Calculations on intermetallic Ti₂Cu₃ in #129 with r²SCAN yield a states at the Fermi level per eV per atom of its element (Ti 3d) of 0.53 and a states at the Fermi level per eV per atom of its element (Cu 3d) of 0.040. With r²SCAN, we obtain for Rh₄GaSb (rhodium gallium antimonide) in #63 a states at the Fermi level per eV per atom of its element (Rh 4d) of 0.94, a states at the Fermi level per eV per atom of its element (Ga 4s) of 0.042, a states at the Fermi level per eV per atom of its element (Ga 4p) of 0.077, a states at the Fermi level per eV per atom of its element (Sb 5s) of 0.021 and a states at the Fermi level per eV per atom of its element (Sb 5p) of 0.13. With r²SCAN, we obtain for CeNbGe₃ (cerium niobium germanide) in #194 a states at the Fermi level per eV per atom of its element (Ce 5d) of 0.21, a states at the Fermi level per eV per atom of its element (Ce 4f) of 0.76, a states at the Fermi level per eV per atom of its element (Nb 4d) of 0.80, a states at the Fermi level per eV per atom of its element (Ge 4s) of 0.015 and a states at the Fermi level per eV per atom of its element (Ge 4p) of 0.15. Calculations on Sc₂MgCSb in #123 with r²SCAN yield a states at the Fermi level per eV per atom of its element (Sc 3d) of 0.73, a states at the Fermi level per eV per atom of its element (C 2p) of 0.091, a states at the Fermi level per eV per atom of its element (Sb 5s) of 0.011 and a states at the Fermi level per eV per atom of its element (Sb 5p) of 0.055. With r²SCAN, we obtain for Hf3TaAl2C2 in P3m1 a states at the Fermi level per eV per atom of its element (Hf 5d) of 0.46, a states at the Fermi level per eV per atom of its element (Ta 5d) of 0.58, a states at the Fermi level per eV per atom of its element (Al 3p) of 0.14 and a states at the Fermi level per eV per atom of its element (C 2p) of 0.039. With r²SCAN, we obtain for intermetallic TiCu₄Zn in #47 a states at the Fermi level per eV per atom of its element (Ti 3d) of 1.45, a states at the Fermi level per eV per atom of its element (Cu 3d) of 0.10 and a states at the Fermi level per eV per atom of its element (Zn 3d) of 0.008. Calculations on intermetallic MnFe₃Ni₆ in #11 with r²SCAN yield a states at the Fermi level per eV per atom of its element (Mn 3d) of 0.23, a states at the Fermi level per eV per atom of its element (Fe 3d) of 0.55 and a states at the Fermi level per eV per atom of its element (Ni 3d) of 0.42. With r²SCAN, we obtain for BaSrRuO₄ (barium strontium ruthenium oxide) in #107 a states at the Fermi level per eV per atom of its element (Ba 5d) of 0.037, a states at the Fermi level per eV per atom of its element (Sr 4d) of 0.035, a states at the Fermi level per eV per atom of its element (Ru 4d) of 1.15 and a states at the Fermi level per eV per atom of its element (O 2p) of 0.13. Calculations on Zr₂BiSb (zirconium bismuth antimonide) in #194 with r²SCAN+rVV10 yield a states at the Fermi level per eV per atom of its element (Zr 4d) of 0.66, a states at the Fermi level per eV per atom of its element (Bi 6s) of 0.004, a states at the Fermi level per eV per atom of its element (Bi 6p) of 0.044, a states at the Fermi level per eV per atom of its element (Sb 5s) of 0.001 and a states at the Fermi level per eV per atom of its element (Sb 5p) of 0.030. Calculations on BaSrCa2In2 in P-3m1 with r²SCAN yield a states at the Fermi level per eV per atom of its element (Ba 5d) of 0.66, a states at the Fermi level per eV per atom of its element (Sr 4d) of 0.47, a states at the Fermi level per eV per atom of its element (Ca 3d) of 0.43, a states at the Fermi level per eV per atom of its element (In 5s) of 0.012 and a states at the Fermi level per eV per atom of its element (In 5p) of 1.17. With r²SCAN+rVV10, we obtain for Nb₂NiSe₄S₂ in #12 a states at the Fermi level per eV per atom of its element (Ni 3d) of 0.19, a states at the Fermi level per eV per atom of its element (Nb 4d) of 0.44, a states at the Fermi level per eV per atom of its element (Se 4p) of 0.091 and a states at the Fermi level per eV per atom of its element (S 3p) of 0.079. With r²SCAN, we obtain for intermetallic Ca₈MgPt₂ in #12 a states at the Fermi level per eV per atom of its element (Ca 3d) of 0.62 and a states at the Fermi level per eV per atom of its element (Pt 5d) of 0.094. With r²SCAN, we obtain for Ba2CaPt7B2 in R-3m a states at the Fermi level per eV per atom of its element (Ba 5d) of 0.17, a states at the Fermi level per eV per atom of its element (Ca 3d) of 0.055, a states at the Fermi level per eV per atom of its element (Pt 5d) of 0.12 and a states at the Fermi level per eV per atom of its element (B 2p) of 0.16. Calculations on intermetallic Nb₁₄PdPt in #65 with r²SCAN yield a states at the Fermi level per eV per atom of its element (Nb 4d) of 0.84, a states at the Fermi level per eV per atom of its element (Pd 4d) of 0.45 and a states at the Fermi level per eV per atom of its element (Pt 5d) of 0.27. With r²SCAN, we obtain for copper a states at the Fermi level per eV per atom of its element (Cu 3d) of 0.097. Calculations on intermetallic MgAuGa₃ in #11 with r²SCAN yield a states at the Fermi level per eV per atom of its element (Au 5d) of 0.052, a states at the Fermi level per eV per atom of its element (Ga 4s) of 0.089 and a states at the Fermi level per eV per atom of its element (Ga 4p) of 0.24. With r²SCAN, we obtain for ordered SrIn₀.₂₅Ga₀.₇₅ in #25 a states at the Fermi level per eV per atom of its element (Sr 4d) of 0.54, a states at the Fermi level per eV per atom of its element (In 5s) of 0.018, a states at the Fermi level per eV per atom of its element (In 5p) of 0.80, a states at the Fermi level per eV per atom of its element (Ga 4s) of 0.015 and a states at the Fermi level per eV per atom of its element (Ga 4p) of 0.81. With r²SCAN, we obtain for intermetallic Ca₃Zn₃Ga₈ in #71 a states at the Fermi level per eV per atom of its element (Ca 3d) of 0.28, a states at the Fermi level per eV per atom of its element (Zn 3d) of 0.011, a states at the Fermi level per eV per atom of its element (Ga 4s) of 0.060 and a states at the Fermi level per eV per atom of its element (Ga 4p) of 0.22. With r²SCAN, we obtain for intermetallic VAgAl in #129 a states at the Fermi level per eV per atom of its element (V 3d) of 0.84, a states at the Fermi level per eV per atom of its element (Ag 4d) of 0.041 and a states at the Fermi level per eV per atom of its element (Al 3p) of 0.18. With r²SCAN, we obtain for AgTe₂O₆ in #162 a states at the Fermi level per eV per atom of its element (Ag 4d) of 0.056, a states at the Fermi level per eV per atom of its element (Te 5s) of 0.24, a states at the Fermi level per eV per atom of its element (Te 5p) of 0.006 and a states at the Fermi level per eV per atom of its element (O 2p) of 0.13. Calculations on intermetallic Ba₂Ni₂Ga in #15 with r²SCAN yield a states at the Fermi level per eV per atom of its element (Ba 5d) of 0.34, a states at the Fermi level per eV per atom of its element (Ni 3d) of 0.45, a states at the Fermi level per eV per atom of its element (Ga 4s) of 0.032 and a states at the Fermi level per eV per atom of its element (Ga 4p) of 0.48. Calculations on MgSb₃ (magnesium antimonide) in #63 with r²SCAN+rVV10 yield a states at the Fermi level per eV per atom of its element (Sb 5s) of 0.036 and a states at the Fermi level per eV per atom of its element (Sb 5p) of 0.66. Calculations on Sr₂La₃Si₇ (strontium lanthanum silicide) in #189 with r²SCAN yield a states at the Fermi level per eV per atom of its element (Sr 4d) of 0.36, a states at the Fermi level per eV per atom of its element (La 5d) of 0.50, a states at the Fermi level per eV per atom of its element (La 4f) of 0.086 and a states at the Fermi level per eV per atom of its element (Si 3p) of 0.16. With r²SCAN, we obtain for intermetallic FeIr₂ in #63 a states at the Fermi level per eV per atom of its element (Fe 3d) of 0.64 and a states at the Fermi level per eV per atom of its element (Ir 5d) of 0.79.